1. Al2Mn3PdZr2 (P3m1), -0.8% biaxial strain in the (10-10) plane: PBEsol+DMFT largest long-lived d-shell local moment in the paramagnetic state 2.722 Bohr magnetons, instantaneous d-shell moment (maximum over sites) 3.090 Bohr magnetons